Task: estimate the DFT-PBEsol result for Sr₄WSnO₈ in No. 123.
Answer: unit cell volume (14 atoms) 200.6 Å³

Task: estimate the r2SCAN+rVV10 result for Th4GeAs3 in Pm-3m.
Answer: unit cell volume 217.4 Å³, number of atoms in the cell 8 and volume per atom 27.18 Å³

Task: estimate the DFT (r2SCAN) result for ZrS in P4/nmm.
Answer: unit cell volume (4 atoms) 72.04 Å³ and volume per atom 18.01 Å³

Q: What does BEEF-vdW give for EuCdGeSe₄ in No. 40?
A: The unit cell volume (Z = 4) is 812.0 Å³ and the volume per atom is 29.00 Å³.

Q: What does r2SCAN+rVV10 give for NiFeTe₂ in No. 115?
A: The unit cell volume (4 atoms) is 90.12 Å³.

Q: What does r2SCAN+rVV10 give for Cs₃Bi₄ in No. 71?
A: The unit cell volume (14 atoms) is 695.0 Å³ and the volume per atom is 49.64 Å³.

Task: estimate the DFT-PBE result for Cs2LiFeF6 in P-3m1.
Answer: unit cell volume 182.9 Å³ and number of formula units Z 1

Q: What does MACE-MPA-0 (machine-learned potential) give for ErTlTe₂ in No. 166?
A: The unit cell volume (hexagonal axes) is 418.0 Å³ and the number of atoms in the cell is 12.

Q: What does PET-OMat-S (machine-learned potential) give for BaMgZn₂Ga₂ in No. 164?
A: The unit cell volume is 137.7 Å³ and the number of atoms in the cell is 6.

Q: What does MACE-MPA-0 (machine-learned potential) give for Hf₂TiTaSi₄ in No. 25?
A: The unit cell volume is 132.2 Å³, the number of formula units Z is 1 and the volume per atom is 16.53 Å³.

Q: What does r2SCAN+rVV10 give for CsSiPTe in No. 12?
A: The unit cell volume (Z = 4) is 561.9 Å³.

Task: estimate the SOGGA11-X result for MgCu2SnSSe3 in Cm.
Answer: unit cell volume 380.5 Å³ and number of formula units Z 2

Q: What does DFT-PBE give for RuCoPtSi6 in Cmcm?
A: The unit cell volume (Z = 4) is 530.0 Å³.

Task: estimate the r2SCAN+rVV10 result for CrThS3 in Pnma.
Answer: unit cell volume 410.0 Å³, number of formula units Z 4 and volume per atom 20.50 Å³

Task: estimate the r2SCAN+U+rVV10 result for CsKNi₂Cl₈ in No. 148.
Answer: unit cell volume (hexagonal axes, 36 atoms) 1053 Å³

Task: estimate the MACE-MPA-0 (machine-learned potential) result for rock salt indium nitride in No. 225.
Answer: unit cell volume (Z = 4) 103.5 Å³

Q: What does r2SCAN+rVV10 give for Ti₂Co in No. 140?
A: The unit cell volume (12 atoms) is 175.1 Å³ and the volume per atom is 14.60 Å³.

Task: estimate the DFT (r2SCAN) result for NbVPt3Zn in I4/mmm.
Answer: unit cell volume 355.3 Å³, number of formula units Z 4 and volume per atom 14.80 Å³

Task: estimate the DFT (r2SCAN) result for Sn₂(BF₄)F₃ in No. 62.
Answer: unit cell volume 644.0 Å³ and number of atoms in the cell 40

Task: estimate the CHGNet 0.3.0 (machine-learned potential) result for FeCoPt in No. 156.
Answer: unit cell volume 38.64 Å³, number of formula units Z 1 and volume per atom 12.88 Å³

Task: estimate the SCAN result for CsTiBr₃ in No. 194 (remark: doubtful).
Answer: unit cell volume (10 atoms) 317.2 Å³

Q: What does r2SCAN+rVV10 give for SnGeSTe in No. 31?
A: The unit cell volume is 213.7 Å³, the number of formula units Z is 2 and the volume per atom is 26.72 Å³.

Task: estimate the PBE+D3(BJ) result for HgZnSeTe in No. 160.
Answer: unit cell volume (hexagonal axes) 343.1 Å³ and number of formula units Z 3

Q: What does DFT (r2SCAN) give for Sc₄Mo₂C₃S₃ in No. 15?
A: The unit cell volume is 675.8 Å³ and the number of atoms in the cell is 48.

Task: estimate the DFT (r2SCAN) result for CsCl-type PdIn.
Answer: unit cell volume (2 atoms) 35.00 Å³ and volume per atom 17.50 Å³

Task: estimate the DFT-PBEsol result for strontium thioaluminate (SrAl₂S₄) in No. 97.
Answer: unit cell volume 318.9 Å³, number of formula units Z 2 and volume per atom 22.78 Å³

Q: What does MACE-MPA-0 (machine-learned potential) give for Ta₂HfW₃ in No. 65?
A: The unit cell volume is 209.7 Å³ and the number of atoms in the cell is 12.

Q: What does DFT (LDA) give for PbAl₂SnO₆ in No. 121?
A: The unit cell volume (20 atoms) is 205.2 Å³ and the volume per atom is 10.26 Å³.

Task: estimate the DFT-PBEsol result for GeSiN₂O in No. 8.
Answer: unit cell volume 256.4 Å³ and number of atoms in the cell 20

Q: What does BEEF-vdW give for cubic double perovskite Ba₂ScTaO₆?
A: The unit cell volume (Z = 4) is 575.1 Å³.

Q: What does rigid-ion Morse (force field) give for BaSrCaMgSn₂O₈ in No. 156?
A: The unit cell volume (Z = 1) is 217.0 Å³.

Q: What does rev-vdW-DF2 give for BaPbO₂ in No. 31?
A: The unit cell volume is 157.4 Å³ and the number of formula units Z is 2.